r2SCAN+rVV10 with HSE06 band edges predicts that the Ni_{Ge} defect in orthorhombic Ag2GeSTe2 (space group No. 36) (growth conditions most conducive to defect formation) (remark: further charges may be stable) has a formation energy with Fermi level in mid gap of 1.07 eV.

r2SCAN predicts that monoclinic LuNbO4 (space group No. 13) has an electron mass (at 28° from a) of 2.0 m_e, an electron mass (at 28° from the normal to the ab plane) of 3.6 m_e and an electron mass (along b) of 4.5 m_e.

r2SCAN predicts that monoclinic Cl4SSm2 (space group No. 15) (T = 300 K) has a median free path (heat carriers) of 17 nm, a median speed (heat carriers) of 2.2 km/s and a median lifetime (heat carriers) of 6.5 ps.

r2SCAN+rVV10 gives the In_{Au} defect in orthorhombic Al3Au2HfPtZr2 (space group No. 38) (1 of 8 replaced) a density of states within about 0.4 eV of the Fermi level of 0.335 states/eV per atom.

r2SCAN gives tetragonal Mg3Pt12Sb (space group No. 123) a states at the Fermi level of 0.74 per eV per atom.

r2SCAN shifted to the HSE06 gap gives monoclinic HgNpO8P2 (space group No. 12) a refractive index at long wavelengths of 1.70, an electronic permittivity of 2.89, a refractive index at 589 nm of 1.72, a birefringence at long wavelengths of 0.068, a birefringence at 589 nm of 0.072 and a Abbe number of 49.

r2SCAN gives monoclinic In5Ir2Ti4 (space group No. 10) a net magnetic moment of 0.00 μB/atom.

r2SCAN+rVV10 predicts that cubic ordered Mg0.75Cd0.25Se (space group No. 215) has a gap slope with pressure of 73.8 meV/GPa, a calculated gap slope with log volume of -3.80 eV, a calculated least direct gap slope with log volume of -3.80 eV and a hydrostatic bulk modulus of 51.4 GPa.

PBEsol gives orthorhombic CN4Si2 (space group No. 41) (applied [001]–[100] shear of +1.5%) a lowest optical phonon at the zone centre (negative if imaginary) of 94.70 cm⁻¹, a mean electronic relative permittivity of 3.568 and a long-wavelength refractive index (mean over directions) of 1.889.

r2SCAN predicts that tetragonal Ga2LaRh2 (space group No. 129) has an absorption of a small sphere in water (400 to 700 nm) of 17 μm²/μm³ and an absorption of a small sphere in water (700 to 1350 nm) of 5.3 μm²/μm³.

r2SCAN predicts that hexagonal Cu2Rh3Y (space group No. 191) has an electrons per atom (filled shells, Y 4d) of 2.0, a band centre from the Fermi level (filled shells, Y 4d) of -2.63 eV, an electrons per atom (filled shells, Rh 4d) of 8.4, a band centre from the Fermi level (filled shells, Rh 4d) of -2.55 eV, an electrons per atom (filled shells, Cu 3d) of 9.6 and a band centre from the Fermi level (filled shells, Cu 3d) of -3.21 eV.

HSE06 predicts that F_{O}-Ge_{Ga} in beta-Ga2O3 (remark: shallow levels aren't counted) has a highest stable charge of 2 e and a lowest stable charge of 0 e.